First-principles data

1. WCo5 [P-62m], (10-10) surface, 11.3 Å film: GAM calculated bandgap energy 0.00 eV
2. Ag₂P₂O₇ [C2/c, #15]: HSE06 calculated bandgap energy 2.05 eV